trigonal CdPb2Se3 (#164)
functional: PET-OMAD-S (machine-learned potential)
standard entropy at 298.15 K: 300.12 J/(mol K)

Co2SiGe (P21)
functional: PBEsol+DMFT
Sommerfeld coefficient γ: 2.536 mJ/(mol K²)

tetragonal AuCu3Ti4 (#99)
functional: r²SCAN
energy above the convex hull: 26 meV atom⁻¹
cohesion energy: 4.45 eV per atom
total density of states (TDOS) at EF: 0.55 per eV per atom
band value of the electronic specific heat coefficient: 10.32 mJ/(mol K²)
theoretical density: 8.10 g/cm^3
ΔEf with SOC: -0.234 eV per atom

hexagonal ordered W0.5Mo0.5TeS (#187)
functional: r2SCAN+rVV10
energy above the convex hull: 90 meV atom⁻¹
cohesion energy: 4.78 eV per atom
total density of states (TDOS) at EF: 0.06 per eV per atom
band value of the electronic specific heat coefficient: 0.42 mJ/(mol K²)
theoretical density: 7.70 g/cm^3
ΔEf with SOC: -0.504 eV per atom

cubic BaSnO3 (Pm-3m)
functional: r²SCAN
phonon entropy at 50 K: 8.5 J/(mol K)
phonon entropy at 100 K: 33.0 J/(mol K)
phonon entropy at 200 K: 82.0 J/(mol K)
phonon entropy at 298 K: 120.0 J/(mol K)
phonon entropy at 600 K: 198.5 J/(mol K)
phonon entropy at 1000 K: 260.0 J/(mol K)

SnTeSe (C2/m)
functional: r2SCAN+rVV10
phonon entropy at 50 K: 22.8 J/(mol K)
phonon entropy at 100 K: 55.5 J/(mol K)
phonon entropy at 200 K: 100.8 J/(mol K)
phonon entropy at 298 K: 129.6 J/(mol K)
phonon entropy at 600 K: 180.9 J/(mol K)
phonon entropy at 1000 K: 219.0 J/(mol K)

cubic CuGaIrTi (#216)
functional: r²SCAN
energy above the convex hull: 89 meV atom⁻¹
cohesion energy: 5.19 eV per atom
total density of states (TDOS) at EF: 0.81 per eV per atom
band value of the electronic specific heat coefficient: 7.64 mJ/(mol K²)
theoretical density: 11.1 g/cm^3
ΔEf with SOC: -0.552 eV per atom

tetragonal AsCu2La2O2Se (#99)
functional: r²SCAN
energy above the convex hull: 51 meV atom⁻¹
cohesion energy: 5.41 eV per atom
total density of states (TDOS) at EF: 0.21 per eV per atom
band value of the electronic specific heat coefficient: 3.92 mJ/(mol K²)
theoretical density: 6.71 g/cm^3

hexagonal NiSr3 (#182), same cell size and shape as Sr3Pt
functional: PBEsol+DMFT
Sommerfeld coefficient γ: 1.920 mJ/(mol K²)

tetragonal In6Ni (#123)
functional: PBEsol+DMFT
Sommerfeld coefficient γ: 10.024 mJ/(mol K²)

trigonal Al3CuPd (#156)
functional: r²SCAN
energy above the convex hull: 0.0 meV atom⁻¹
cohesion energy: 4.27 eV per atom
total density of states (TDOS) at EF: 0.18 per eV per atom
band value of the electronic specific heat coefficient: 2.15 mJ/(mol K²)
theoretical density: 5.45 g/cm^3

tetragonal ordered Sr2Sb0.5As0.5 (#123)
functional: r2SCAN+rVV10
energy above the convex hull: 107 meV atom⁻¹
cohesion energy: 3.30 eV per atom
total density of states (TDOS) at EF: 0.44 per eV per atom
band value of the electronic specific heat coefficient: 3.09 mJ/(mol K²)
theoretical density: 4.16 g/cm^3
ΔEf with SOC: -1.029 eV per atom

MnCoAl2 (P4/mmm)
functional: r²SCAN
energy above the convex hull: 58 meV atom⁻¹
cohesion energy: 4.16 eV per atom
total density of states (TDOS) at EF: 0.34 per eV per atom
band value of the electronic specific heat coefficient: 3.20 mJ/(mol K²)
theoretical density: 5.58 g/cm^3

TaPd5 (Cmmm), +2.4% biaxial strain in the (010) plane, other dimensions held
functional: PBEsol+DMFT
Sommerfeld coefficient γ: 6.858 mJ/(mol K²)

tetragonal Ir4Ru5 (#139)
functional: PBEsol+DMFT
Sommerfeld coefficient γ: 21.609 mJ/(mol K²)

HfZrMoZn (P4mm)
functional: r²SCAN
energy above the convex hull: 36 meV atom⁻¹
cohesion energy: 4.98 eV per atom
total density of states (TDOS) at EF: 0.86 per eV per atom
band value of the electronic specific heat coefficient: 8.12 mJ/(mol K²)
theoretical density: 9.72 g/cm^3
ΔEf with SOC: -0.189 eV per atom

tetragonal GeRhZn (#139)
functional: r²SCAN
energy above the convex hull: 83 meV atom⁻¹
cohesion energy: 3.93 eV per atom
total density of states (TDOS) at EF: 0.40 per eV per atom
band value of the electronic specific heat coefficient: 2.85 mJ/(mol K²)
theoretical density: 8.94 g/cm^3

Ti2Mo (I4/mmm)
functional: PBEsol+DMFT
Sommerfeld coefficient γ: 14.622 mJ/(mol K²)

tetragonal Cr4Ta5 (#139), same cell size and shape as Ta5W4
functional: PBEsol+DMFT
Sommerfeld coefficient γ: 29.727 mJ/(mol K²)

tetragonal Al2MgZn4 (#139)
functional: r²SCAN
energy above the convex hull: 83 meV atom⁻¹
cohesion energy: 2.10 eV per atom
total density of states (TDOS) at EF: 0.27 per eV per atom
band value of the electronic specific heat coefficient: 4.48 mJ/(mol K²)
theoretical density: 5.04 g/cm^3

orthorhombic CaTaO2N (calcium tantalum oxynitride) (#26)
functional: r²SCAN
Cv (T = 50 K): 14.5 J/(mol K)
Cv (T = 100 K): 42.5 J/(mol K)
Cv (T = 200 K): 79.5 J/(mol K)
Cv (T = 298 K): 97.5 J/(mol K)
Cv (T = 600 K): 116.0 J/(mol K)
Cv (T = 1000 K): 121.5 J/(mol K)

orthorhombic AsNV3 (#63)
functional: PBEsol+DMFT
Sommerfeld coefficient γ: 12.905 mJ/(mol K²)

Mn2NiGe2 (Pmc21)
functional: r²SCAN
energy above the convex hull: 144 meV atom⁻¹
cohesion energy: 3.89 eV per atom
total density of states (TDOS) at EF: 0.51 per eV per atom
band value of the electronic specific heat coefficient: 6.00 mJ/(mol K²)
theoretical density: 7.27 g/cm^3

orthorhombic GaGeLi2S4 (#31)
functional: r²SCAN
energy above the convex hull: 96 meV atom⁻¹
cohesion energy: 3.64 eV per atom
total density of states (TDOS) at EF: 0.13 per eV per atom
band value of the electronic specific heat coefficient: 2.48 mJ/(mol K²)
theoretical density: 2.85 g/cm^3

TiRhPtGa (I-4m2)
functional: r²SCAN
energy above the convex hull: 0.0 meV atom⁻¹
cohesion energy: 5.60 eV per atom
total density of states (TDOS) at EF: 0.21 per eV per atom
band value of the electronic specific heat coefficient: 1.96 mJ/(mol K²)
theoretical density: 11.93 g/cm^3
ΔEf with SOC: -0.932 eV per atom

cubic Cs2B12H12 (cesium closo-dodecaborate) (#202)
functional: r²SCAN
phonon entropy at 50 K: 52 J/(mol K)
phonon entropy at 100 K: 109 J/(mol K)
phonon entropy at 200 K: 187 J/(mol K)
phonon entropy at 298 K: 265 J/(mol K)
phonon entropy at 600 K: 507 J/(mol K)
phonon entropy at 1000 K: 757 J/(mol K)

CuAg2Zn (P4mm)
functional: r²SCAN
energy above the convex hull: 53 meV atom⁻¹
cohesion energy: 2.78 eV per atom
total density of states (TDOS) at EF: 0.26 per eV per atom
band value of the electronic specific heat coefficient: 2.48 mJ/(mol K²)
theoretical density: 9.60 g/cm^3

Y2Fe2In (Cmmm)
functional: r²SCAN
energy above the convex hull: 150 meV atom⁻¹
cohesion energy: 4.15 eV per atom
total density of states (TDOS) at EF: 0.65 per eV per atom
band value of the electronic specific heat coefficient: 7.65 mJ/(mol K²)
theoretical density: 6.21 g/cm^3

cubic Bi12InPt4 (#204)
functional: r2SCAN+rVV10
energy above the convex hull: 65 meV atom⁻¹
cohesion energy: 3.55 eV per atom
total density of states (TDOS) at EF: 0.44 per eV per atom
band value of the electronic specific heat coefficient: 17.5 mJ/(mol K²)
theoretical density: 11.7 g/cm^3
ΔEf with SOC: -0.080 eV per atom

tetragonal NbNi15Sn4 (#123)
functional: r²SCAN
energy above the convex hull: 0.0 meV atom⁻¹
cohesion energy: 4.63 eV per atom
total density of states (TDOS) at EF: 0.20 per eV per atom
band value of the electronic specific heat coefficient: 9.6 mJ/(mol K²)
theoretical density: 9.67 g/cm^3
ΔEf with SOC: -0.165 eV per atom

Mn4AuS8 (F-43m)
functional: r²SCAN
energy above the convex hull: 43 meV atom⁻¹
cohesion energy: 3.77 eV per atom
total density of states (TDOS) at EF: 0.35 per eV per atom
band value of the electronic specific heat coefficient: 10.7 mJ/(mol K²)
theoretical density: 4.54 g/cm^3
ΔEf with SOC: -0.692 eV per atom

infinite-layer SrCuO2 (P4/mmm), at 4 GPa
functional: PBEsol+DMFT
Sommerfeld coefficient γ: 2.856 mJ/(mol K²)